Computed values

ordered W₀.₅Mo₂.₅Nb [I4/mmm] / PET-OMAD-S (machine-learned potential) / lowest optical phonon at the zone centre (negative if imaginary) 145.4 cm⁻¹
LiSrCuF₆ [P312], uniaxial strain ε = +1.5% along [11̄00] / r2SCAN meta-GGA / lowest optical phonon at the zone centre (negative if imaginary) 83.99 cm⁻¹
ZrTiNi₂Cu₂In₂ [P4̄m2] / DFT (PBEsol) / lowest optical phonon at the zone centre (negative if imaginary) 45.72 cm⁻¹
hexagonal gallium(III) sulfide [P6₁] / DFT (PBEsol) / lowest optical phonon at the zone centre (negative if imaginary) 42.55 cm⁻¹ / mean electronic relative permittivity 6.287 / long-wavelength refractive index (mean over directions) 2.507 / birefringence (extraordinary less ordinary index) 0.042; vs experimental value: Ga2S3 (β, monoclinic, Cc): size of the birefringence = 0.0239 (single crystal); Ga2S3 (γ, F-43m): electronic permittivity = 5.8 (298 K, infrared reflectivity)
magnesium orthosilicate (Mg₂SiO₄) [P3̄m1] / DFT (PBEsol) / lowest optical phonon at the zone centre (negative if imaginary) 145.4 cm⁻¹ / mean lattice thermal conductivity at 300 K 8.236 W/(m K) / lattice thermal conductivity across the c axis at 300 K 5.712 W/(m K) / lattice thermal conductivity along the c axis at 300 K 13.29 W/(m K) / mean lattice thermal conductivity at 300 K with a single isotope of each element 8.382 W/(m K); vs experimental value: Mg2SiO4 (forsterite, Pnma): thermal conductivity = 5.12 W/(m K), thermal conductivity = 3.3 W/(m K) (ceramic)
Mn₆FeInO₂ [Fm3̄m] / PET-OMat-S (machine-learned potential) / lowest optical phonon at the zone centre (negative if imaginary) 52.22 cm⁻¹
Zr2CuAs4 [P-4m2] / DFT (PBEsol) / lowest optical phonon at the zone centre (negative if imaginary) 83.92 cm⁻¹
HfGe2 [Cmcm] / DFT (PBEsol) / lowest optical phonon at the zone centre (negative if imaginary) 79.07 cm⁻¹
FeGaPb [F4̄3m] / r2SCAN meta-GGA (remark: not the ground state) / lowest optical phonon at the zone centre (negative if imaginary) 117.3 cm⁻¹
Sr₃AsBr₃ [Pm3̄m], at the lattice parameters of Sr₃SbBr₃ / DFT (PBEsol) / lowest optical phonon at the zone centre (negative if imaginary) 36.56 cm⁻¹
Ba₂AgAuO₄ [C2/m], shear strain of +3.38% between the [100] and [001] directions / PBE0+SOC / lowest optical phonon at the zone centre (negative if imaginary) 45.78 cm⁻¹
Zr₅Zn [P4/mmm] / PET-MAD-S 1.6 (machine-learned potential) / lowest optical phonon at the zone centre (negative if imaginary) 75.57 cm⁻¹
Ni₃Ag [Pm3̄m] / HSE06 hybrid DFT / lowest optical phonon at the zone centre (negative if imaginary) 148.7 cm⁻¹
InCuGaF₆ [P312] / PET-MAD-S 1.6 (machine-learned potential) / lowest optical phonon at the zone centre (negative if imaginary) 59.80 cm⁻¹
NiAs-type MgTe [P63/mmc] / AM05 / lowest optical phonon at the zone centre (negative if imaginary) 93.58 cm⁻¹ / mean electronic relative permittivity 9.030 / long-wavelength refractive index (mean over directions) 3.005 / birefringence (extraordinary less ordinary index) 0.026
HfZr₂Ni [P4/mmm] / SevenNet-0 (machine-learned potential) / lowest optical phonon at the zone centre (negative if imaginary) 66.47 cm⁻¹